DFT results

At the r2SCAN+U level, NaMoF6 (C2/m, monoclinic) shows a volume of the unit cell of 265.3 Å³, a number of atoms in the cell of 16 and a volume per atom of 16.58 Å³. According to r2SCAN meta-GGA, CsKAg2O4 (C2, monoclinic) has a unit cell volume of 365.3 Å³, a number of formula units Z of 2 and a volume per atom of 22.83 Å³. According to r2SCAN+rVV10, NiMnTe3 (Cm, monoclinic) has a volume of the conventional unit cell of 235.2 Å³, a number of formula units Z of 2 and a volume per atom of 23.52 Å³. At the SevenNet-0 (machine-learned potential) level, Y3TaO7 (Cmme, orthorhombic) shows a volume of the unit cell (Z = 4) of 582.8 Å³. According to r2SCAN meta-GGA, SrIrRh2Ga4 (R-3m, rhombohedral) has a unit cell volume (hexagonal axes) of 428.7 Å³, a number of atoms in the cell of 24 and a volume per atom of 17.86 Å³. According to DFT (PBEsol), Sr2CuS3 (Immm, orthorhombic) has a unit cell volume (12 atoms) of 274.2 Å³. According to r2SCAN meta-GGA, thorium digermanide (Cmcm, orthorhombic) has a unit-cell volume (12 atoms) of 283.0 Å³. According to MACE-MPA-0 (machine-learned potential), Zr2NbAuN (P4/mmm, tetragonal) has a unit-cell volume of 83.73 Å³ and a number of formula units Z of 1. At the r2SCAN meta-GGA level, Ca6Cr2N6H (R-3) shows a volume of the conventional unit cell (hexagonal axes) of 639.0 Å³ and a number of formula units Z of 3. According to r2SCAN meta-GGA, ZrNbRu2 (Fm-3m, cubic) has a unit cell volume (Z = 4) of 263.7 Å³ and a volume per atom of 16.48 Å³. At the revPBE+D3(BJ) level, rock-salt lithium bromide (Fm-3m, cubic) shows a volume of the conventional unit cell of 153.6 Å³ and a number of formula units Z of 4. At the r2SCAN meta-GGA level, LaRhSi (P2_13, cubic) shows a volume of the unit cell (12 atoms) of 261.1 Å³. According to r2SCAN+rVV10, CuInGeS4 (I-4, tetragonal) has a volume of the unit cell of 296.8 Å³, a number of formula units Z of 2 and a volume per atom of 21.20 Å³. At the SevenNet-l3i5 (machine-learned potential) level, sodium metasilicate (Cmc2_1, orthorhombic) shows a volume of the unit cell (Z = 4) of 319.1 Å³. According to r2SCAN meta-GGA, Nb2S (P4/nmm) has a cell volume V (6 atoms) of 105.9 Å³. At the r2SCAN meta-GGA level, Sc3SiC4 (Immm, orthorhombic) shows a unit-cell volume of 178.1 Å³ and a number of formula units Z of 2. According to HSE06 hybrid DFT, Zn2BiS (R-3m) has a unit cell volume (hexagonal axes) of 247.1 Å³ and a number of atoms in the cell of 12. At the HISS level, BaZn (Pm-3m) shows a unit cell volume of 70.70 Å³, a number of formula units Z of 1 and a volume per atom of 35.35 Å³. According to r2SCAN+U, Li2MnCrO4 (C2/c, monoclinic) has a volume of the conventional unit cell (32 atoms) of 286.4 Å³ and a volume per atom of 8.950 Å³. At the vdW-DF3-opt1 level, Ba3V2O8 (R-3m) shows a unit-cell volume (hexagonal axes, Z = 3) of 610.5 Å³. At the r2SCAN+rVV10 level, Al2H3P3O9 (P6_3/m, hexagonal) shows a volume of the conventional unit cell of 370.3 Å³ and a number of atoms in the cell of 34. According to r2SCAN meta-GGA, CuCd3Zn12Se16 (I-43m, cubic) has a unit cell volume (Z = 2) of 1511 Å³. According to r2SCAN+rVV10, ordered CdSe0.8S0.2 (Imm2, orthorhombic) has a conventional cell volume (20 atoms) of 553.6 Å³. According to r2SCAN meta-GGA, MnFe4Ge3 (Pm, monoclinic) has a unit cell volume (16 atoms) of 209.0 Å³. According to DFT-LDA, Au4Mg3In5 (P-43m, cubic) has a cell volume (12 atoms) of 260.2 Å³. According to r2SCAN0, Li2Ca2NdYF12 (P3, trigonal) has a unit cell volume (Z = 1) of 207.7 Å³ and a volume per atom of 11.54 Å³. At the r2SCAN meta-GGA level, Ag2BiCu4O8 (Cmmm, orthorhombic) shows a unit-cell volume (Z = 2) of 388.5 Å³. According to r2SCAN meta-GGA, CaNbSbO6 (P-31c) has a volume of the unit cell (Z = 2) of 241.2 Å³. At the PET-OMat-S (machine-learned potential) level, Hf3TiO8 (Cmmm, orthorhombic) shows a cell volume V of 252.8 Å³ and a number of formula units Z of 2. According to r2SCAN meta-GGA, NaTiO(BO3) (P-6c2) has a unit cell volume of 160.3 Å³ and a number of formula units Z of 2. At the r2SCAN+rVV10 level, aluminum nitride (P-6m2, hexagonal) shows a volume of the unit cell of 47.40 Å³ and a number of atoms in the cell of 4. At the PBEsol+D3(BJ) level, SnGeO4 (I41md) shows a conventional cell volume of 264.1 Å³ and a number of formula units Z of 4.